Simulation summary

Within HSE06 + SOC, holes in MgGa4O7 (C2/c) is found to have a thermopower at 900 K for a doping level of 1e+18 cm⁻³ of 817 μV/K, a thermopower at 900 K for a doping level of 1e+19 cm⁻³ of 619 μV/K, a thermopower at 900 K for a doping level of 1e+20 cm⁻³ of 421 μV/K and a thermopower at 900 K for a doping level of 1e+21 cm⁻³ of 230 μV/K.
Within HSE06 + SOC, holes in MgInF5 (C2/c) (remark: The holes are so heavy that they may hop rather than move in bands, which the calculation assumes) is found to have a thermopower at 900 K for a doping level of 1e+18 cm⁻³ of 894 μV/K, a thermopower at 900 K for a doping level of 1e+19 cm⁻³ of 696 μV/K, a thermopower at 900 K for a doping level of 1e+20 cm⁻³ of 498 μV/K and a thermopower at 900 K for a doping level of 1e+21 cm⁻³ of 301 μV/K.
Within HSE06 + SOC, holes in Cs2SiSe4 (C2/m) is found to have a thermopower at 900 K for a doping level of 1e+18 cm⁻³ of 702 μV/K, a thermopower at 900 K for a doping level of 1e+19 cm⁻³ of 503 μV/K, a thermopower at 900 K for a doping level of 1e+20 cm⁻³ of 305 μV/K and a thermopower at 900 K for a doping level of 1e+21 cm⁻³ of 111 μV/K.
Within r2SCAN + SOC, electrons in Ca4Al2Si2O11 (C2) is found to have a thermopower at 900 K for a doping level of 1e+18 cm⁻³ of -565 μV/K, a thermopower at 900 K for a doping level of 1e+19 cm⁻³ of -368 μV/K, a thermopower at 900 K for a doping level of 1e+20 cm⁻³ of -188 μV/K and a thermopower at 900 K for a doping level of 1e+21 cm⁻³ of -83 μV/K.